DFT results

La3Cd2As6 (C2/m) | r2SCAN meta-GGA | absorption cross section per unit volume of a small sphere in water from 400 to 700 nm 11 μm²/μm³ | absorption cross section per unit volume of a small sphere in water from 700 to 1350 nm 8.3 μm²/μm³